Calculated properties

Q: What does r²SCAN+rVV10 give for AgScP₂Se₆ (P3̄1c, No. 163)?
A: The relative change in cell parameter a (%) for a relative volume change of 1% is 0.14 and the axial strain εc (%) at a volume strain of 1% is 0.71.

Q: What does r2SCAN give for RhPSe (P2₁3, No. 198)?
A: The (∂Eg/∂T)_V at room temperature is -0.31 meV/K, the constant-volume zero-point band-gap renormalisation is -70 meV and the electron-phonon renormalization of the band gap at room temperature (fixed lattice) is -125 meV.